Computed values

## monoclinic Ba2 F8 Rh1 (space group C2/m)
HSE06 results
magnitude of the largest Rh magnetic moment within atomic spheres: 0.60 Bohr magnetons